Calculations on cubic Y₄RhIn intermetallic (F4̄3m) with DFT (r2SCAN) yield an interband part of Im ε(ω) at a photon energy of 3 eV of 11 and an interband part of Im ε(ω) at a photon energy of 5 eV of 6.6.

Calculations on orthorhombic Cs₂LiTlBi₂ intermetallic (Ibam) with r²SCAN+rVV10 yield an interband part of Im ε(ω) at a photon energy of 0.5 eV of 0.75, an interband part of Im ε(ω) at a photon energy of 0.75 eV of 6.2, an interband part of Im ε(ω) at a photon energy of 1 eV of 6.7, an interband part of Im ε(ω) at a photon energy of 1.25 eV of 8.6, an interband part of Im ε(ω) at a photon energy of 1.5 eV of 16 and an interband part of Im ε(ω) at a photon energy of 2 eV of 8.3.

With r²SCAN+rVV10, we obtain for monoclinic PdPtBi₄ intermetallic (P2₁/c) an interband part of Im ε(ω) at a photon energy of 0.5 eV of 77, an interband part of Im ε(ω) at a photon energy of 0.75 eV of 55, an interband part of Im ε(ω) at a photon energy of 1 eV of 62, an interband part of Im ε(ω) at a photon energy of 1.25 eV of 52, an interband part of Im ε(ω) at a photon energy of 1.5 eV of 41 and an interband part of Im ε(ω) at a photon energy of 2 eV of 32.

With DFT (r2SCAN), we obtain for monoclinic Ca₂AlSn intermetallic (P2₁/m) an interband part of Im ε(ω) at a photon energy of 3 eV of 12 and an interband part of Im ε(ω) at a photon energy of 5 eV of 6.4.

With DFT (r2SCAN), we obtain for monoclinic La₃Cu₂Ga₄ intermetallic (C2/m) an interband part of Im ε(ω) at a photon energy of 3 eV of 11 and an interband part of Im ε(ω) at a photon energy of 5 eV of 8.4.

Calculations on tetragonal Fe₈Co intermetallic (I4/mmm) with DFT (r2SCAN) yield an interband part of Im ε(ω) at a photon energy of 0.5 eV of 26, an interband part of Im ε(ω) at a photon energy of 0.75 eV of 17, an interband part of Im ε(ω) at a photon energy of 1 eV of 18, an interband part of Im ε(ω) at a photon energy of 1.25 eV of 19, an interband part of Im ε(ω) at a photon energy of 1.5 eV of 19 and an interband part of Im ε(ω) at a photon energy of 2 eV of 19.

Calculations on tetragonal Ca₅Ag₄Al intermetallic (P4/mmm) with DFT (r2SCAN) yield an interband part of Im ε(ω) at a photon energy of 3 eV of 6.3 and an interband part of Im ε(ω) at a photon energy of 5 eV of 3.0.

With DFT (r2SCAN), we obtain for tetragonal Nb₂Pd₉Cu intermetallic (P4/mmm) an interband part of Im ε(ω) at a photon energy of 0.5 eV of 19, an interband part of Im ε(ω) at a photon energy of 0.75 eV of 32, an interband part of Im ε(ω) at a photon energy of 1 eV of 43, an interband part of Im ε(ω) at a photon energy of 1.25 eV of 42, an interband part of Im ε(ω) at a photon energy of 1.5 eV of 52 and an interband part of Im ε(ω) at a photon energy of 2 eV of 42.

With DFT (r2SCAN), we obtain for Fe8Ir (I4/mmm) an interband part of Im ε(ω) at a photon energy of 3 eV of 16 and an interband part of Im ε(ω) at a photon energy of 5 eV of 6.7.

With DFT (r2SCAN), we obtain for TaRh2Pt6 (P42/mnm) an interband part of Im ε(ω) at a photon energy of 3 eV of 24 and an interband part of Im ε(ω) at a photon energy of 5 eV of 6.6.

With DFT (r2SCAN), we obtain for tetragonal NiIr₂Zn₄ intermetallic (I4/mmm) an interband part of Im ε(ω) at a photon energy of 3 eV of 9.3 and an interband part of Im ε(ω) at a photon energy of 5 eV of 7.9.

Calculations on tetragonal IrAuZn₂ intermetallic (I4/mmm) with DFT (r2SCAN) yield an interband part of Im ε(ω) at a photon energy of 0.5 eV of 15, an interband part of Im ε(ω) at a photon energy of 0.75 eV of 21, an interband part of Im ε(ω) at a photon energy of 1 eV of 20, an interband part of Im ε(ω) at a photon energy of 1.25 eV of 20, an interband part of Im ε(ω) at a photon energy of 1.5 eV of 20 and an interband part of Im ε(ω) at a photon energy of 2 eV of 16.